DFT results

With r²SCAN+rVV10, we obtain for GaCrMoTe₄ [R3m] a D_calc of 6.69 g cm⁻³, a formation energy ΔEcp relative to the most competing phases of 70 meV/atom, an E_coh of 3.57 eV/atom and a N(EF) of 0.28 per eV per atom.
Calculations on ScTiNi2 [Fm-3m] with r2SCAN meta-GGA yield a D_calc of 6.05 g cm⁻³, a formation energy ΔEcp relative to the most competing phases of 83 meV/atom, an E_coh of 4.87 eV/atom and a N(EF) of 0.92 per eV per atom.